Pb₂MnMoO₆ in I4/m / HSE06 hybrid DFT (remark: doubtful) / max. atomic spin moment ms 3.666 μB